First-principles data

tetragonal SnTh2 in I4/mcm
functional: DFT-r2SCAN
net moment: 0.00 μB per atom

zinc-blende CuCl in F-43m
functional: r2SCAN+rVV10
net moment: 0.00 μB per atom

tetragonal Mn2NaSbSe in I4_1md
functional: DFT-r2SCAN
net moment: 0.00 μB per atom

monoclinic AuNaCs2S2 in C2/m
functional: DFT-r2SCAN
net moment: 0.00 μB per atom

tetragonal HgCu2SiS4 in I-42m
functional: HSEsol
net moment: 0.00 μB per atom

tetragonal NbAl2CuN4 in I-4
functional: r2SCANh
net moment: 0.00 μB per atom

rhombohedral CsBrCl2 in R-3m
functional: r2SCAN+rVV10
net moment: 0.00 μB per atom

orthorhombic NaIO3 in Pnma
functional: DFT-r2SCAN
net moment: 0.00 μB per atom

Y2WO6 in C2/c
functional: r2SCAN+rVV10
net moment: 0.00 μB per atom

YTiNbO6 in Cm
functional: DFT-r2SCAN
net moment: 0.00 μB per atom

cubic TlAuAgLa in F-43m
functional: DFT-PBE
net moment: 0.00 μB per atom

FePtO4 in P2/c
functional: DFT-r2SCAN
net moment: 0.00 μB per atom

Sm3Pd3Sb4 in I-43d
functional: DFT-r2SCAN
remark: 4f moments left out
net moment: 0.00 μB per atom

monoclinic BeZn2H2F4 in C2
functional: HSE06+D3
net moment: 0.00 μB per atom

RbScO2 in P63/mmc
functional: DFT-r2SCAN
net moment: 0.00 μB per atom

tetragonal FeKRb2F5 in P-42_1m
functional: r2SCAN+U
net moment: 0.00 μB per atom